| compound | space group | case | functional | E − E$_{VBM}$ of occupied surface states [eV] | average surface stress (f$_{xx}$ + f$_{yy}$)/2 (positive in tension) [N/m] |
|---|---|---|---|---|---|
| Ba$_{2}$ZrTiO$_{6}$ | Fm$\bar{3}$m | (110) surface plane, terminated by 2 O, with Ba$_{2}$ZrTiO$_{2}$ beneath | r2SCAN | 0.42 | -1.1 |
| TlZnPO$_{4}$ | P2$_{1}$ | (100) surface plane, Tl-terminated, with O beneath | r2SCAN | 0.21 | -0.3 |